r²SCAN gives KNb13O33 (Pmmm) an E_f of -2.86 eV atom⁻¹.

MS0 predicts that La₂CP₃ (Imm2) has an E_f of -0.67 eV atom⁻¹.

r2SCAN+U predicts that V₂BaF₇ (P2₁/c) has an E_f of -3.49 eV atom⁻¹.

MACE-MPA-0 (machine-learned potential) predicts that Ni₂Y₂Si (Immm) has an E_f of -0.64 eV atom⁻¹.